First-principles data

Crystal	Space group	System	Method	Seebeck coefficient at 600 K (doping 1e+18 per cm³) [μV/K]	Seebeck coefficient at 600 K (doping 1e+19 per cm³) [μV/K]	Seebeck coefficient at 600 K (doping 1e+20 per cm³) [μV/K]	Seebeck coefficient at 600 K (doping 1e+21 per cm³) [μV/K]
AlCuTeSe	I212121	positive charge carriers (holes)	HSE06 + SOC	600	405	227	111